Simulation summary

Cd4MgS4Se (space group R3m) by SG4 => unit cell volume (hexagonal axes) 749.3 Å³, number of atoms in the cell 30
ThZr2Te (space group P42/n) by DFT (r2SCAN) => volume of the unit cell (32 atoms) 831.0 Å³
W2Al (space group P-3m1) by DFT (PBE) => unit-cell volume (3 atoms) 47.19 Å³
Ta2Cr3Al (space group R-3m) by DFT (r2SCAN) => volume of the unit cell (hexagonal axes) 251.6 Å³, number of atoms in the cell 18, volume per atom 13.98 Å³
In3Se4S (space group P1) by r²SCAN+rVV10 => conventional cell volume (24 atoms) 621.8 Å³
MgIrCu2 (space group P4/mmm) by DFT (PBEsol) => cell volume 52.60 Å³, number of atoms in the cell 4
Li3Cd (space group Fm-3m) by DFT (PBEsol) => conventional cell volume 285.3 Å³, number of atoms in the cell 16
YScAgIn (space group F-43m) by DFT (r2SCAN) => unit cell volume 373.9 Å³, number of formula units Z 4
Pb2MnO4 (space group P-421c) by HSEsol => unit cell volume 821.0 Å³, number of atoms in the cell 56, volume per atom 14.66 Å³
RhSn3 (space group Cmce) by DFT (r2SCAN) => unit cell volume (32 atoms) 702.1 Å³
Li2AgIBr2 (space group Cmc21) by r²SCAN+rVV10 => unit cell volume 669.4 Å³, number of atoms in the cell 24, volume per atom 27.89 Å³
CdFeO2 (space group C2/m) by r²SCAN+U => conventional cell volume (Z = 2) 93.52 Å³, volume per atom 11.69 Å³